According to HSE06, La3CoSn2 [Pnma] has a calculated E_g of 0.00 eV. According to r2SCAN, LaFeCoGe2 [I-4m2] has a magnitude of the Ge quadrupole coupling constant of 48.8 MHz and a highest nuclear quadrupole resonance frequency of germanium of 8.07 MHz. At the r2SCAN + spin-orbit coupling level, MnRhZn2 [I4/mmm] shows a spin magnetization of 0.91 T. According to r2SCAN, La2YIn9 [P4/mmm] has an unscreened free-carrier plasma energy ħω_p of 5.33 eV, a lowest plasmon excitation energy of 11.90 eV, a −ε_1/ε_2 at 633 nm of 0.76, a total solar absorptance of an opaque surface of 28 %, a luminous transmittance of a 10 nm thick film of 19 % and a width of the hyperbolic frequency range of 0.00 eV.